Calculated properties

compound & symmetry & functional & result & experiment \\
\hline
HgXe3 & P63/mmc, No. 194 & r²SCAN+D4, averaged at 300 K & avg. mh* 5.68 m0 & - \\
LiNSr & P42/mmc, No. 131 & r²SCAN+rVV10, averaged at 300 K & avg. mh* 1.61 m0 & - \\
PtGeSe & Pca21 & r²SCAN+rVV10, averaged at 300 K & avg. mh* 0.34 m0 & - \\
BiBr2O2Sc & Pmma, No. 51 & r²SCAN+rVV10, averaged at 300 K & avg. mh* 1.06 m0 & - \\
KS2Sb & C2/c, No. 15 & r²SCAN+rVV10, averaged at 300 K & avg. mh* 0.85 m0 & - \\
C2N4PbSn & Pmc21, No. 26 & r²SCAN+rVV10, averaged at 300 K & avg. mh* 0.72 m0 & - \\
GeTe3Y & R-3, No. 148 & r²SCAN+D4, averaged at 300 K & avg. mh* 0.69 m0 & - \\
cesium tin trichloride & R3c, No. 161 & r²SCAN+rVV10, averaged at 300 K & avg. mh* 0.84 m0 & - \\
AlGaO5Sn & C2/m, No. 12 & a calculation of effective masses (r²SCAN on HSE06's structure, without spin-orbit coupling) & avg. mh* 7.31 m0; m*_DOS,e 0.37 m0; electron effective mass in the lightest direction 0.33 m0; heaviest principal electron mass 0.47 m0; interband spacing to the next-higher band at the electron band edge 1.92 eV; hole DOS mass 8.99 m0 & - \\
AuRbTe & Pmma, No. 51 & r²SCAN+rVV10, averaged at 300 K & avg. mh* 0.62 m0 & - \\
beta-tin monosulfide & - & r²SCAN, averaged at 300 K & avg. mh* 0.11 m0 & SnS (orthorhombic, Pnma): hole mass 0.95 m_e (density-of-states) \\
As2PtS6Tl2 & P-3, No. 147 & r²SCAN, averaged at 300 K & avg. mh* 1.84 m0 & - \\
AuCrSeS & R3m & r²SCAN, averaged at 300 K & avg. mh* 0.59 m0 & - \\
wurtzite MnO & P63mc & r²SCAN+U, averaged at 300 K & avg. mh* 2.54 m0 & - \\
O3Rb2Sn2 & R-3m, No. 166 & r²SCAN, averaged at 300 K & avg. mh* 0.28 m0 & - \\
AgNO3·H2O & C2, No. 5 & r²SCAN, averaged at 300 K & avg. mh* 3.90 m0 & - \\